crystal; space group; theory; remark; result
RbPN2; Fd-3m; r²SCAN; -; "unit cell volume (32 atoms) 421.4 Å³; volume per atom 13.17 Å³"
SnSi7N10; Pc; r²SCAN; -; "unit cell volume 428.8 Å³; number of formula units Z 2; volume per atom 11.91 Å³"
BiTeF; P63mc; PBEsol; -; "unit cell volume 160.9 Å³; number of formula units Z 2"
scandium polonide (ScPo); P63/mmc; r²SCAN; -; unit cell volume (Z = 8) 448.8 Å³
NaAg2Sb; I-42d; r2SCAN+rVV10; -; unit cell volume (Z = 4) 426.1 Å³
ordered Ba0.5Sr0.5TiO3; Pmm2; vdW-DF-cx; -; "unit cell volume (10 atoms) 123.5 Å³; volume per atom 12.35 Å³"
CdY2SiO6; R-3; PBEsol; -; "unit cell volume (hexagonal axes) 346.7 Å³; number of atoms in the cell 30; volume per atom 11.56 Å³"
MnCoPd2Ni8; I4mm; r²SCAN; -; "unit cell volume 279.2 Å³; number of atoms in the cell 24"
Sr3MnFeO6; Cmcm; r2SCAN+U; -; "unit cell volume (Z = 4) 601.9 Å³; volume per atom 13.68 Å³"
CaSn2; Fd-3m; r2SCAN+SOC; -; unit cell volume (24 atoms) 687.5 Å³
Cu6SbVTe8; P-4m2; r²SCAN; -; "unit cell volume 406.1 Å³; number of formula units Z 1"
B2PAs; I-42d; PBEsol; -; "unit cell volume 199.9 Å³; number of formula units Z 4"
Ca2MgSi2S7; P-421m; PBEsol; -; unit cell volume (Z = 2) 550.1 Å³
CaSn3F12; P1; r²SCAN; -; unit cell volume (16 atoms) 268.5 Å³
RbKPt; Pnma; r2SCAN+rVV10; -; "unit cell volume (12 atoms) 392.3 Å³; volume per atom 32.69 Å³"
Ga5InAs6; P3m1; PET-MAD-S 1.6 (machine-learned potential); -; unit cell volume (Z = 1) 285.1 Å³
Zn4S2SeTe; P3m1; BEEF-vdW; -; "unit cell volume 189.7 Å³; number of formula units Z 1"
ordered Zr0.75Ti0.25O2; Pmm2; PBEsol; -; unit cell volume (12 atoms) 129.7 Å³
NiW3B4; Cm; PBEsol; -; "unit cell volume (16 atoms) 158.3 Å³; volume per atom 9.892 Å³"
vanadium diselenide (VSe2); P42/mnm; r²SCAN; doubtful: it relaxed to a cell whose proportions differ from the given one's by over 8%; "unit cell volume 129.1 Å³; number of formula units Z 2"
Ba2Al3GaO8; P3; r²SCAN; -; "unit cell volume 212.1 Å³; number of formula units Z 1"
CuInSiSe4; I-4; r²SCAN; -; "unit cell volume 352.9 Å³; number of formula units Z 2"
hexagonal lithium iodate; -; PBE; -; "unit cell volume 139.4 Å³; number of formula units Z 2"
Nb2CN; Pmmn; PET-OMAD-S (machine-learned potential); -; "unit cell volume 86.64 Å³; number of atoms in the cell 8"